Q: What does DFT-LDA give for the UCuBi2 (100) surface (P4/nmm) (slab thickness = 6.8 Å) (remark: not the ground state)?
A: The surface energy is 1.1 J/m^2.

Q: What does r2SCAN meta-GGA give for the BaPd3Ag2 (11-21) surface (P6/mmm)?
A: The surface energy is 1.1 J/m^2.

Q: What does r2SCAN+rVV10 give for the (01-1) surface of SmHgW2O8 (P-1)?
A: The surface energy is 0.6 J/m^2.

Task: estimate the r2SCAN+rVV10 result for the (101) surface of Sb2TeS2 (C2/m).
Answer: surface energy 0.2 J/m^2

Task: estimate the r2SCAN meta-GGA result for the Si4ON4 (110) surface (Pmc2_1).
Answer: surface energy 2.1 J/m^2

Task: estimate the r2SCAN meta-GGA result for the (210) surface plane of scandium monocarbide (ScC) (Pnma).
Answer: surface energy 1.7 J/m^2

Task: estimate the r2SCAN+rVV10 result for the rock-salt strontium monoselenide (110) surface (terminated by a half-occupied layer of SrSe, with SrSe beneath).
Answer: surface energy 0.8 J/m^2

Task: estimate the r2SCAN meta-GGA result for the (023) surface of Nb2WCoB3 (Cmcm).
Answer: surface energy 3.5 J/m^2